Computed values

We ran r2SCAN meta-GGA on IrSe2 [Pnma] and found that its formation energy from the elements is -0.4 eV per atom.
We ran the study of adsorption in HSE06+D4 (starting from r2SCAN's structures) on the (01-11) surface of Ni2GaAlSi [P3m1] and found that its HSE06-D4 Ead of H is -0.39 eV.
When A15 triniobium germanide is calculated with r2SCAN meta-GGA, the volumetric mass density is 8.56 g/cm^3. In the lab, Nb3Ge (Pm-3n) shows a density of 8.47 g/cm³ (β-W type, X-ray density).
When Zr2CoRhSb2 [Pm] is calculated with r2SCAN meta-GGA, the effective mass of electrons at an angle of 4° to the normal of the (100) plane is 1.3 m₀, the electron mass parallel to the b-axis is 1.8 m₀ and the conduction-band effective mass at 4° from the c axis is 4.4 m₀.
We ran r2SCAN meta-GGA on the (101) surface of LuTiTaO6 [P21/c] and found that its E_surf is 1.1 J/m².
When Y2NpPuO8 [Pmmm] is calculated with r2SCAN meta-GGA, the magnitude of the spin contribution to the neptunium magnetic moment in the presence of SOC is 1.24 μB, the magnitude of the spin contribution to the plutonium magnetic moment in the presence of SOC is 3.33 μB and the net spin moment with SOC is 4.78 μB per formula unit.
When Zr2CuSi4 [Cmcm] is calculated with r2SCAN+D3(BJ)-ATM, the density of states N(E) averaged over approximately EF ± 0.4 eV is 0.263 states/eV per atom.
When SrNb4O11 [P6322] is calculated with r2SCAN meta-GGA (remark: without LO-TO splitting), the ω_max(Γ) is 882 1/cm.
When Er2Zn17 [R-3m] is calculated with r2SCAN meta-GGA, the electron occupation of the 5d subshell per erbium atom is 3.1, the EF-referenced center of mass of the occupied Er 5d partial DOS is -2.23 eV, the electron occupation of the 3d subshell per zinc atom is 10 and the EF-referenced center of mass of the occupied Zn 3d partial DOS is -7.82 eV.
When chalcopyrite cadmium tin diarsenide (-1.5% (100) biaxial strain) is calculated with DFT-LDA, the strain energy per atom is 2.808 meV per atom and the mean biaxial stress (tension positive) is -1.118 GPa.
When TiMoSb3(112) surface [P-4c2] is calculated with r2SCAN meta-GGA, the E_surf is 1.0 J/m².
When Cl on O's site in LaSb5O12 [R-3m] (site 18h at 0.13 0.87 0.72) is calculated with r2SCAN with HSE06 band edges, the zero-phonon transition energy for hole capture by the q = -1 defect is 3.27 eV, the relaxation energy for hole capture in charge state -1 is 1.23 eV, the mean phonon energy of the q → q + 1 hole-capture transition with q = -1 is 51 meV, the classical hole capture barrier (q = -1) is 0.84 eV, the peak emission energy Eem for hole capture at charge -1 (if radiative) is 2.03 eV and the emission linewidth at 300 K for hole capture by the -1 charge state is 0.68 eV.